DFT results

| crystal | space group | theory | result |
|---|---|---|---|
| tetragonal SnSiO4 | I4_1md | rigid-ion Morse (force field) | conventional cell volume (24 atoms) 245.0 Å³ |
| orthorhombic Zr3Sb2O3 | Cmcm | r2SCAN | conventional cell volume (32 atoms) 697.6 Å³ |
| orthorhombic RbKBr2F2 | Cmcm | AM05 | conventional cell volume (24 atoms) 630.4 Å³; volume per atom 26.27 Å³ |
| rhombohedral MgPtF6 | R-3 | r2SCAN | conventional cell volume (hexagonal axes, 24 atoms) 294.0 Å³ |